YSc<sub>2</sub>S<sub>4</sub> (yttrium scandium sulfide) (space group #63) by DFT-r2SCAN → N(E<sub>F</sub>) 0.41 per eV per atom